Simulation summary

In3Ni2La in P6/mmm, hexagonal / r²SCAN / color coordinate L*: 76 / a*: 2 / b* (CIELAB color): 7 / metric chroma C*ab: 7
Zn3Rh2Ba2 in C2/m, monoclinic / r²SCAN / color coordinate L*: 78 / a*: 0.00 / b* (CIELAB color): 3 / metric chroma C*ab: 3
ZnPdTiMg in F-43m, cubic / r²SCAN / color coordinate L*: 74 / a*: 2 / b* (CIELAB color): 5 / metric chroma C*ab: 5
Ga4Yb in I4/mmm, tetragonal / r²SCAN / color coordinate L*: 81 / a*: -1 / b* (CIELAB color): -2 / metric chroma C*ab: 2
Zn6Ni6Ca in Immm, orthorhombic / r²SCAN / color coordinate L*: 81 / a*: 1 / b* (CIELAB color): 9 / metric chroma C*ab: 9
AlPd5Sc6 in Cmmm, orthorhombic / r²SCAN / color coordinate L*: 70 / a*: 5 / b* (CIELAB color): 14 / metric chroma C*ab: 15
KAuTe in P63/mmc / r2SCAN+rVV10 / color coordinate L*: 56 / a*: 1 / b* (CIELAB color): -3 / metric chroma C*ab: 3
Ni12TbB6 in R-3m, rhombohedral / r²SCAN / color coordinate L*: 79 / a*: 0.00 / b* (CIELAB color): 7 / metric chroma C*ab: 7